Computed values

At the r²SCAN level, monoclinic K8Pd3H8 in C2/m shows a conduction-band effective mass of 0.56 m_e.